Calculated properties

When YGaAl₂N₄ (#111) is calculated with r2SCAN, the volume of the conventional unit cell (8 atoms) is 99.96 Å³ and the volume per atom is 12.49 Å³.
When La₂PtN₂ (#139) is calculated with r2SCAN, the volume of the conventional unit cell is 178.7 Å³ and the number of atoms in the cell is 10.